Calculated properties

GaAlSSe2 (space group Cc, #9), (001) biaxial strain, ε_∥ = -4.5%, ε_⊥ = 0; HSE06; average nearest-neighbor distance 2.266 angstrom; shortest Al–neighbor distance in the first coordination shell 2.173 angstrom; longest center-to-vertex distance in the Al coordination polyhedron 2.417 angstrom
amorphous LaAlO3, electrons trapped by the film itself; HSE06 (remark: this method failed its lab check; a learned potential made the glass); standard deviation of the (0/-1) charge transition level above the VBM across sites 0.15 eV; standard deviation of the (0/-2) charge transition level above the VBM across sites 0.13 eV
FeCo3Ga2 (space group P4/mmm); r2SCAN; rms atomic displacement of iron per Cartesian direction at 0 K 0.038 angstrom; rms atomic displacement of cobalt per Cartesian direction at 0 K 0.039 angstrom; rms atomic displacement of gallium per Cartesian direction at 0 K 0.038 angstrom
ScCoPtAl (space group F-43m); r²SCAN + spin-orbit coupling; anisotropy constant K -3.49 MJ/m³; magneto-crystalline anisotropy energy E_MCA -1.3 meV per magnetic atom
Zr6MnRu5 (space group Immm, #71); r2SCAN; enthalpy of formation -0.59 eV per atom
InTe (space group R3m); r²SCAN + spin-orbit coupling (remark: The undoped crystal's own electrons and holes change the coefficient by 10 μV/K or more up to 10¹⁸ per cm³ at 900 K, and the second set's often at heavier doping and lower temperature too. Those values hang on the gap, and on giving electrons and holes the same relaxation time. r2SCAN usually makes a gap too narrow. HSE06 gives these bands a gap of 0.90 eV); Seebeck coefficient S of the undoped material at 600 K -19 μV/K; Seebeck coefficient S of the undoped material at 900 K -45 μV/K
Fm-3m YP(100) on Pm-3m BaSnO3(100); r²SCAN+rVV10 with HSE06 band edges (remark: this method failed a lab check: a barrier's change between two metals on one substrate); Schottky barrier height for electrons -0.489 eV; Schottky barrier height for holes 3.07 eV
ordered Zr0.5Ti0.5C (space group R-3m, #166); r2SCAN; color coordinate L* 73; CIELAB a* 1; colour coordinate b* 3; metric chroma C*_ab 3
magnesium sulfide (MgS) (space group R3m, #160), positive charge carriers (holes); r²SCAN + spin-orbit coupling; Seebeck coefficient at 600 K and a carrier concentration of 1e+18 cm⁻³ 723 μV/K; Seebeck coefficient at 600 K and a carrier concentration of 1e+19 cm⁻³ 526 μV/K; Seebeck coefficient at 600 K and a carrier concentration of 1e+20 cm⁻³ 334 μV/K; Seebeck coefficient at 600 K and a carrier concentration of 1e+21 cm⁻³ 181 μV/K
BaSr3O4 (space group Cmmm), (010) surface, ending in BaSrO2 over Sr2O2, from the bulk band edges; HSE06; surface electron affinity -0.32 eV
CaRuO4 (space group Pbcn, #60), temperature: 600 K; r2SCAN; phonon frequency below which 50% of the heat is carried 66 cm^-1; phonon frequency below which 90% of the heat is carried 266 cm^-1
low quartz (silica), (C_O + V_O) complex; HSE06 (remark: C_O–v_O(+2) has rearranged away from the named sites; the host may rearrange around C_O–v_O(+2); a lower state of C_O–v_O(+2) may be missing; C_O–v_O(+2) may not be converged); association energy (energy cost of separating the pair) for (C_O–V_O)^•• formed from C_O^× + V_O^•• 0.89 eV
BiHP4O12 (space group P-1); r2SCAN; stiffness matrix element C45 -3.2 GPa; stiffness matrix element C46 0.8 GPa; stiffness matrix element C56 -8.1 GPa
WCo2Pt (space group I-4m2, #119); r2SCAN; density of states N(E) averaged over approximately E_F ± 0.2 eV 0.542 states/eV per atom; mean Fermi speed 3.139 10⁵ m/s; spin polarization near the Fermi level 18.32 %; maximum atom-resolved spin moment 1.661 Bohr magnetons
P2Te2S9 (space group Cc, #9); r²SCAN+rVV10; mean Bader atomic volume of phosphorus 10.2 Å³; mean Bader atomic volume of tellurium 23.7 Å³; mean Bader atomic volume of sulfur 27.4 Å³
Na3Y3MoO8 (space group C2/m, #12); r²SCAN+U; electron DOS mass m_de 4.7 m₀; N_C (300 K) 2.6e+20 per cm³; spacing of the two lowest conduction bands in the spin channel of the CBM 0.96 eV; m_h* (DOS) 18 m₀; valence-band effective DOS at 300 K 2e+21 per cm³; splitting between the top valence band and the next same-spin band 0.07 eV